Calculated properties

- Ga2AlN3 [C2/m, #12]: DFT-r2SCAN unit cell volume (Z = 4) 216.3 Å³
- SrCaPd2O6 [Amm2, #38]: SG4 unit cell volume 232.2 Å³, number of formula units Z 2